[DFT (r2SCAN)] Co2FeSi (space group Cmcm, No. 63): unit cell volume = 176.3 Å³, number of formula units Z = 4, volume per atom = 11.02 Å³
[DFT (r2SCAN)] titanium dioxide-B: unit cell volume = 285.4 Å³, number of formula units Z = 8
[DFT (PBEsol)] CPb3 (space group Pmmn, No. 59): unit cell volume = 223.3 Å³, number of formula units Z = 2
[PET-OMat-S (machine-learned potential)] Nb2W4IrPt (space group Pm, No. 6): unit cell volume = 131.2 Å³, number of atoms in the cell = 8
[DFT (PBEsol)] SrZrTeO6 (space group P312, No. 149): unit cell volume = 133.3 Å³, number of atoms in the cell = 9
[DFT (r2SCAN)] YbAl2ThO6 (space group Pmn2_1, No. 31): unit cell volume = 210.8 Å³, number of formula units Z = 2
[DFT (PBEsol)] MoFePtNi (space group I-4m2): unit cell volume = 102.3 Å³, number of atoms in the cell = 8
[DFT (r2SCAN)] CuIn2PS2 (space group I-4m2, No. 119): unit cell volume (12 atoms) = 272.5 Å³
[DFT (r2SCAN)] Ba5SnI5 (space group C2/m, No. 12): unit cell volume = 1068 Å³, number of formula units Z = 2, volume per atom = 48.54 Å³
[DFT (PBEsol)] MoTaC2 (space group P-3m1, No. 164): unit cell volume = 43.47 Å³, number of formula units Z = 1, volume per atom = 10.87 Å³
[r2SCAN+rVV10] yttrium oxyselenide (Y2O2Se) (space group P-3m1, No. 164): unit cell volume (5 atoms) = 85.75 Å³, volume per atom = 17.15 Å³
[DFT (PBE)] ordered Cd0.5Zn0.5S (space group P-4m2, No. 115): unit cell volume = 92.07 Å³, number of atoms in the cell = 4
[PET-OMAD-S (machine-learned potential)] CrB-type HfPt: unit cell volume (8 atoms) = 146.2 Å³
[PET-OMAD-S (machine-learned potential)] CdPbAs2 (space group Amm2, No. 38): unit cell volume = 946.6 Å³, number of atoms in the cell = 32, volume per atom = 29.58 Å³
[MACE-MPA-0 (machine-learned potential)] Ni3PtPd8Tl4 (space group I4/mmm, No. 139): unit cell volume (32 atoms) = 527.4 Å³
[PET-OMAD-S (machine-learned potential)] Mg7Li (space group P-6m2, No. 187): unit cell volume (8 atoms) = 175.5 Å³, volume per atom = 21.94 Å³